DFT results

| crystal | system | functional | remark | site-to-site standard deviation of the vertical transition level (+1 → 0) relative to the valence band maximum [eV] | site-to-site standard deviation of the vertical transition level (0 → -1) relative to the valence band maximum [eV] | site-to-site standard deviation of the vertical transition level (-1 → 0) relative to the valence band maximum [eV] | site-to-site standard deviation of the vertical transition level (-2 → -1) relative to the valence band maximum [eV] |
|---|---|---|---|---|---|---|---|
| non-crystalline Hf₁₆.₆₇Si₁₆.₆₇O₆₆.₆₇ | Bi atom occupying a Hf site | HSE | this method missed its lab check; a learned potential made the glass | 1.57 | 0.47 | 0.05 | 0.44 |